Computed values

crystal; functional; remark; result
Th(111) [Fm3̄m] grown on Nb₂GaC(0001) [P6₃/mmc]; r2SCAN+rVV10; -; "ideal work of separation 3.37 J/m^2; shortest interatomic distance across the interface 2.96 angstrom; work function difference (Th minus Nb₂GaC) -1.18 eV"
Cu₃Sn(021) [Pmmn] grown on Sb₂Te₃(0001) [R3̄m]; r2SCAN+rVV10; this method failed a lab check: work of separation; ideal work of separation 0.59 J/m^2
P-4m2 Si3Ge(112) [diamond structure (110)] on Fm-3m BaS(100); r2SCAN+rVV10; -; "ideal work of separation 0.57 J/m^2; shortest interatomic distance across the interface 2.23 angstrom; dipole potential step across the interface 2.49 eV"
Nb(110) deposited on CaF₂(111); r2SCAN+rVV10; this method failed a lab check: a work of adhesion's change between two substrates; "ideal work of separation 0.580 J/m^2; W_adh (upper limit 2 × metal surface energy) 0.576 J/m^2; equilibrium wetting angle θ_eq 140 degrees"